With PBEsol, we obtain for CoPt3Ni4 in Imm2, no. 44 (+1% (100) biaxial strain) a longest distance from Pt to its first shell of neighbours of 2.714 Å and a strain normal to the (100) plane of -1.284 %.